r2SCAN+rVV10 run on (012̄)-oriented PdAs₂F₁₂ surface [P1̄], top layer 2 F, then 4 F finished: filled surface states above valence top = 0.17 eV, tensile surface stress averaged over directions = 0.1 N/m